{"formula": "hollandite-type KCr4O8", "xc": "r2SCAN+rVV10", "total magnetic moment per formula unit [μB]": 9.00}
{"formula": "Rh4NiAg5", "sg": "P3m1", "xc": "HSE06 hybrid DFT", "remark": "doubtful; another spin order may be lower", "total magnetic moment per formula unit [μB]": 2.82}
{"formula": "Tl2NiSnTe4", "sg": "I-42m", "xc": "HSE06 hybrid DFT", "total magnetic moment per formula unit [μB]": 0.00}
{"formula": "Y2IrAg", "sg": "Fm-3m", "xc": "r2SCAN meta-GGA", "total magnetic moment per formula unit [μB]": 0.00}
{"formula": "Mn3CuAl3Si", "sg": "Amm2", "xc": "r2SCAN meta-GGA", "total magnetic moment per formula unit [μB]": 0.00}
{"formula": "MnIn2AlO6", "sg": "R3", "xc": "DFT-LDA", "remark": "another spin order may be lower", "total magnetic moment per formula unit [μB]": 4.0}
{"formula": "NdAuPb", "sg": "P63/mmc", "xc": "DFT (PBE)", "remark": "another spin order may be lower", "total magnetic moment per formula unit [μB]": 3.80}
{"formula": "Li6GeCN2", "sg": "Imm2", "xc": "r2SCAN+rVV10", "total magnetic moment per formula unit [μB]": 0.00}